{"compound": "AgTaO3", "space_group": "R3c", "method": "r²SCAN", "highest phonon frequency [cm-1]": 927, "mean phonon frequency [cm-1]": 289, "Debye temperature of the mean phonon frequency [K]": 554, "widest phonon gap [cm-1]": 157, "zero point energy [meV/atom]": 53.7, "isochoric specific heat at 298 K [J/(g K)]": 0.305}